BaRhIn [C2/m] was studied in r2SCAN, where its 5p-projected electron count per In site in the occupied bands equals 2.3 and its occupied In 5p band center relative to the Fermi level equals -1.86 eV.
Within r2SCAN, Sc2MnGeC [P4/mmm] is found to have a CIELAB lightness L* of 72, a colour parameter a* of 0.00, a b* coordinate in CIELAB colour space of -2 and a colour coordinate C* (CIELAB) of 2.
KNaIn2O4 [R-3m] was studied in r2SCAN, where its net spin moment equals 0.00 μB/atom.
Ag7Sn [Fm-3m] (+1% (111) biaxial strain) was studied in HSE06, where its lowest zone-center optical phonon frequency (negative if imaginary) equals 60.34 1/cm.
CaLiScIn [F-43m] was studied in PBEsol, where its lowest zone-center optical phonon frequency (negative if imaginary) equals 130.2 1/cm.
Within vdW-DF2, Cs2KRhH6 [Fm-3m] (remark: without LO-TO splitting) is found to have a highest optical phonon frequency at Γ of 1660 1/cm.
Within r2SCAN, Li2TaNbO6 [R3] is found to have an absolute value of eQV_zz/h at the niobium nucleus of 16.2 MHz and a highest NQR transition frequency for Nb of 2.70 MHz.
Within r²SCAN+rVV10, Sr6IrAu [C2/m] is found to have a calculated electronic band gap of 0.00 eV.
MnV(PO4)2F2 [P-1] was studied in r²SCAN+U and HSE06, where its highest LO frequency of the IR-active modes equals 1219 1/cm.
CrTeSe [C2/m] was studied in r²SCAN+rVV10, where its net spin moment equals 0.83 μB/atom.
a Sc3Mo gate on ZrO2 was studied in r2SCAN (remark: a learned potential made the glass; this method failed a lab check: effective work function on HfO₂), where its effective workfunction Φ_eff equals 3.621 eV.
full-Heusler ScNi2Sn was studied in Meep, on r²SCAN, where its wire grid polarizer contrast ratio at 365 nm equals 30.5 dB and its TM transmittance of the wire-grid polarizer at 365 nm equals 65 %.
Within r2SCAN, Hf3CuZn3 [Imm2] is found to have a total spin magnetic moment with spin-orbit coupling of 0.48 μB per formula unit.
Within r2SCAN, Sr3GeN3 [R-3] is found to have a Ge–N nearest-neighbor distance of 1.92 Å and a Sr–N nearest-neighbor distance of 2.57 Å.
Sr6N3I2Cl [P-3m1] was studied in r²SCAN+rVV10, where its Sr–N nearest-neighbor distance equals 2.64 Å, its Sr–Cl nearest-neighbor distance equals 3.12 Å and its Sr–I nearest-neighbor distance equals 3.42 Å.
Within r2SCAN, MgAgAu2 [I-4m2] is found to have a (ρλ)_max (worst transport axis) of 10.7 ×10⁻¹⁶ Ω m².
Within rVV10, neutral In_Se (site 4 of 4) in In3Se2S [P3m1] (48 atoms per supercell) (remark: doubtful: the moment doesn't fit the electron count, so bands are partly filled on this k-mesh) is found to have a calculated highest occupied to lowest unoccupied eigenvalue gap of 0.000 eV.
Within r2SCAN, Ca3Ag2 [Immm] is found to have a 400–700 nm absorption cross section per volume of a sphere in water in the small-particle limit of 56 μm²/μm³ and a 700–1350 nm absorption cross section per volume of a sphere in water in the small-particle limit of 4.8 μm²/μm³.
Within r2SCAN, PaCoGe [Pnma] is found to have a modulus of elasticity in shear of 58 GPa and a Young's modulus of 151 GPa.
Y2Si3 [Amm2] was studied in r²SCAN+rVV10, where its volumetric mass density equals 4.28 g/cm³, its formation energy ΔE_cp relative to the most competing phases equals 118 meV/atom, its E_coh equals 5.30 eV atom⁻¹ and its D(E_F) equals 0.45 per eV per atom.
HfZr2CrC4 [P1] (P1 ordering) was studied in PBEsol, where its net spin moment equals 0.17 μB/atom.
AgGa6Al2 [P-6m2] was studied in r2SCAN, where its interband ε_2 at 3 eV equals 4.0 and its interband ε_2 at 5 eV equals 1.1.
BiSb3P4S4 [P1] was studied in rVV10, where its harmonic mean of the directional hole effective masses equals 0.366 m₀, its G_H equals 12.02 GPa, its Hill-averaged Young's modulus equals 30.34 GPa, its highest zone-center phonon frequency of the computed cell equals 433.2 1/cm and its polycrystalline Poisson's ratio ν (Hill average) equals 0.262.
ReO2F3 [P21/c] was studied in r²SCAN+rVV10, where its main component V_zz of the EFG tensor at Re equals 15.4 ×10²¹ V/m², its EFG asymmetry parameter η at the Re site equals 0.34, its absolute value of eQV_zz/h at the rhenium nucleus equals 724 MHz and its highest NQR transition frequency for Re equals 213 MHz.
Within r²SCAN+rVV10, SrSb2O6(11-20) [P-31m] with a Nb2Se(100) [C2/m] overlayer is found to have a d_min (film–substrate) of 1.91 Å and an interfacial dipole of -0.57 eV.
CdCoPuO6 [P-31c] was studied in r²SCAN+U, where its energy above hull (E_hull) equals 122 meV/atom and its volumetric mass density equals 7.70 g/cm³.
Within B1WC, In4GeBi2Te [I-42m] (on the lattice of In4GeSb2Te) (remark: doubtful: the run may have ended in a false, metastable or unconverged electronic or spin state) is found to have a calculated smallest valence-to-conduction band gap at the same k-point of 0.282 eV.
Within r2SCAN, Y4N2S3 [Pnnm] is found to have a modulus of elasticity in shear of 43.6 GPa, a Young's modulus of 110 GPa, a Poisson's coefficient ν of 0.26, a volumetric mass density of 4.35 g/cm³, a B of 65.1 GPa and a universal elastic anisotropy index of 1.2.
B4AsP3 [P-43m] was studied in WC, where its V/N equals 12.1 Å³ per atom.
dittmarite-type KMgPO4·H2O was studied in r2SCAN, where its upper limit of the energy barrier to polarisation reversal equals 307 meV/atom, its polar well depth ΔE per atom (upper bound) equals 164 meV/atom, its upper bound on the ideal switching field equals 341 MV/cm and its excess energy of the non-polar reference phase over the polar crystal equals 164 meV/atom.
Within r²SCAN with HSE06 band edges, v_Al in sillimanite (Al2SiO5) [Pnma] (lattice site 4a (0 0 0), growth environment most favourable for its incorporation) is found to have a formation energy (charge +2, Fermi level at VBM) of 5.55 eV, a formation energy (charge +1, Fermi level at VBM) of 6.31 eV, a formation energy (charge -2, Fermi level at VBM) of 10.72 eV and a formation energy (charge -3, Fermi level at VBM) of 14.77 eV.
NiSeS [Imma] was studied in r2SCAN, where its V/N equals 18.6 Å³ per atom.